Calculated properties

According to r2SCAN, Y2ScCu [P4mm] has a magnetisation of 0.18 T and a spin polarisation at Fermi level of -19 %.
According to r2SCAN, PtPdNi14 [Amm2, orthorhombic] has a magnetisation of 0.72 T and a spin polarisation at Fermi level of -67 %.
At the r2SCAN level, Ru3CaB2 [P6/mmm, hexagonal] shows a magnetisation of 0.25 T and a spin polarisation at Fermi level of -49 %.
At the r2SCAN level, CaYIrO6 [P-31c] shows a magnetisation of 0.19 T and a spin polarisation at Fermi level of 100 %.
At the r2SCAN+rVV10 level, MnTl2Sb2Se6 [C2/m, monoclinic] shows a magnetisation of 0.12 T and a spin polarisation at Fermi level of 61 %.
According to r2SCAN, Ti5Mn4Ag [P4/mmm] has a magnetisation of 0.17 T and a spin polarisation at Fermi level of -47 %.
According to r2SCAN, FePdPt [C2/c] has a magnetisation of 1.05 T and a spin polarisation at Fermi level of -46 %.
According to r2SCAN, Gd3Am2O10 [C2/m] has a magnetisation of 1.69 T and a spin polarisation at Fermi level of 100 %.